Calculated properties

With HISS, we obtain for Cu4Ca2Te3Se [Cm] a volume of the unit cell of 463.6 Å³ and a number of formula units Z of 2. Calculations on SrCa2Zn2Ga7 [R-3m] with PET-OMat-S (machine-learned potential) yield a conventional cell volume (hexagonal axes) of 748.0 Å³, a number of formula units Z of 3 and a volume per atom of 20.78 Å³. Calculations on Zn2Mg2Se3Te [Cm] with r²SCAN yield a unit cell volume of 360.6 Å³, a number of formula units Z of 2 and a volume per atom of 22.54 Å³. With GGA-PBE, we obtain for ZrPdSb [Pnma] a volume of the conventional unit cell (12 atoms) of 239.6 Å³.